Simulation summary

GGA-PBEsol predicts that TaNi6Cu in P-6m2 has a formation enthalpy of -0.15 eV atom⁻¹. SevenNet-l3i5 (machine-learned potential) predicts that AsCs$_{2}$NO$_{6}$ in Pmm2 has a formation enthalpy of -1.13 eV atom⁻¹. r²SCAN predicts that TaPt7 in P-6m2 has a formation enthalpy of -0.35 eV atom⁻¹. r²SCAN+U gives CuO$_{2}$Pt in Pmna a formation enthalpy of -0.74 eV atom⁻¹. r²SCAN gives Ni$_{13}$Ta$_{3}$Te$_{2}$Ti$_{2}$ in P$\bar{4}$m2 a formation enthalpy of -0.37 eV atom⁻¹. HSE predicts that nantokite (cuprous chloride) has a formation enthalpy of -0.65 eV atom⁻¹. As measured, it has a formation enthalpy of -137 kJ/mol (298 K). r²SCAN+rVV10 gives KNaTlI3 in P21/m a formation enthalpy of -1.22 eV atom⁻¹. r²SCAN+U predicts that O$_{8}$V$_{3}$Zn$_{2}$ in R$\bar{3}$m has a formation enthalpy of -2.18 eV atom⁻¹. r²SCAN+rVV10 gives GaTeY$_{2}$ in Cmcm a formation enthalpy of -1.21 eV atom⁻¹. optB86b-vdW predicts that tetragonal RhTi has a formation enthalpy of -0.75 eV atom⁻¹. Measurements on RhTi (phase not stated) find a formation enthalpy of -143 kJ/mol (calorimetry at 1400 K, high-temperature mixing calorimetry). r²SCAN predicts that AsGaOSr in P6$_{3}$mc has a formation enthalpy of -1.80 eV atom⁻¹. PBE0 predicts that pyrochlore neodymium zirconium oxide has a formation enthalpy of -3.62 eV atom⁻¹. In experiments on Nd2Zr2O7 (Fd-3m), the formation enthalpy is -3.8835 eV/atom (298 K).